Calculated properties

With r²SCAN, we obtain for AlGa$_3$N$_4$ [P$\bar{4}$3m] an isochoric heat capacity (50 K) of 11.2 J/(mol K), an isochoric heat capacity (100 K) of 44.0 J/(mol K), an isochoric heat capacity (200 K) of 97.6 J/(mol K), an isochoric heat capacity (298 K) of 134.4 J/(mol K), an isochoric heat capacity (600 K) of 178.4 J/(mol K) and an isochoric heat capacity (1000 K) of 191.2 J/(mol K).